First-principles data

With r2SCAN+rVV10 with HSE06 band edges, we obtain for orthorhombic BeSiN₂(100) covered by monoclinic Ga₂O₃(100) a valence band offset of Ga₂O₃ with respect to BeSiN₂ of -1.41 eV and a conduction band offset of Ga₂O₃ with respect to BeSiN₂ of -3.74 eV.
Calculations on cubic ScN(100) covered by hexagonal GaS(0001) with r2SCAN+rVV10 with HSE06 band edges yield a valence band offset of GaS with respect to ScN of -1.78 eV and a conduction band offset of GaS with respect to ScN of -0.43 eV.
With r2SCAN+rVV10 with dielectric-dependent hybrid r2SCAN band edges, we obtain for cubic GaAs(110) covered by tetragonal Si₃Ge(112) [diamond structure (110)] (remark: not checked against measurements) a valence band offset of Si₃Ge with respect to GaAs of 0.09 eV and a conduction band offset of Si₃Ge with respect to GaAs of -0.46 eV.
Calculations on orthorhombic CaZrO₃(100) covered by cubic GaAs(110) with r2SCAN+rVV10 with HSE06 band edges yield a valence band offset of GaAs with respect to CaZrO₃ of 3.58 eV and a conduction band offset of GaAs with respect to CaZrO₃ of -0.745 eV.
Calculations on tetragonal CdZnTe₂(100) [zincblende (110)] covered by cubic InAs(110), fit 2 with r2SCAN+rVV10 with HSE06 band edges (remark: not checked against measurements) yield a valence band offset of InAs with respect to CdZnTe₂ of 0.06 eV and a conduction band offset of InAs with respect to CdZnTe₂ of -1.18 eV.
With r2SCAN+rVV10 with HSE06 band edges, we obtain for P4bm Ba2TiSi2O8(100) on P-3m1 Er2O2Se(0001) (remark: 4f levels left out) a valence band offset of Ba₂TiSi₂O₈ with respect to Er₂O₂Se of -3.35 eV and a conduction band offset of Ba₂TiSi₂O₈ with respect to Er₂O₂Se of -0.46 eV.
Calculations on orthorhombic Sr₂Sn(001) covered by cubic NaCl(100) with r2SCAN+rVV10 with HSE06 band edges yield a valence band offset of NaCl with respect to Sr₂Sn of -5.60 eV and a conduction band offset of NaCl with respect to Sr₂Sn of 0.563 eV.
Calculations on cubic CsCl(100) covered by monoclinic SrAl₄O₇(100) with r2SCAN+rVV10 with HSE06 band edges yield a valence band offset of SrAl₄O₇ with respect to CsCl of 0.146 eV and a conduction band offset of SrAl₄O₇ with respect to CsCl of -0.851 eV.